crystal, symmetry, theory, result
orthorhombic CoNi5Si6, No. 25, DFT (LDA), atomic volume 11.0 Å^3/atom
tetragonal BaAu2O4, No. 88, r2SCAN+U, bulk modulus K 104 GPa